First-principles data

compound; space group; theory; result
monoclinic GeS2; P21/c, monoclinic; PET-OMAD-S (machine-learned potential); "unit cell volume 853.5 Å³; number of formula units Z 12"
tetragonal Ti2HSe; P4/nmm, tetragonal; r2SCAN+rVV10; "unit-cell volume (Z = 2) 111.8 Å³; volume per atom 13.98 Å³"
rhombohedral Tl2PbSe2O8; R-3m, rhombohedral; DFT-LDA; unit cell volume (hexagonal axes, 39 atoms) 595.2 Å³
tetragonal Np2SO; P4/mmm, tetragonal; LDA+U; "volume of the unit cell 74.11 Å³; number of formula units Z 1; volume per atom 18.53 Å³"